Simulation summary

r2SCAN+rVV10 with HSE06 band edges predicts that a GaS/Sb2Te3 van der Waals heterostructure has an electron barrier from the lower sheet into the upper of 0.960 eV.
r2SCAN+rVV10 with HSE06 band edges predicts that a WTeS/MoxW1−xSe2 (x = 0.25) van der Waals heterostructure has an electron barrier from the lower sheet into the upper of -0.764 eV.